Computed values

formula; space group; method; result
Al2TeSe4; No. 87; r2SCAN+rVV10 and r2SCAN; "hole Frohlich coupling 1.38; hole polaron binding 38 meV; hole polaron mass 1.2 m_e"
Li5TaO5 (lithium tantalum oxide); No. 12; r²SCAN; "hole Frohlich coupling 5.03; hole polaron binding 419 meV; mean longitudinal polar phonon 77 meV"